Computed values

- Cu3VSe4 (P-43m), at 600 K: r2SCAN cutoff frequency for 50% of the phonon heat transport 41 1/cm, cutoff frequency for 90% of the phonon heat transport 67 1/cm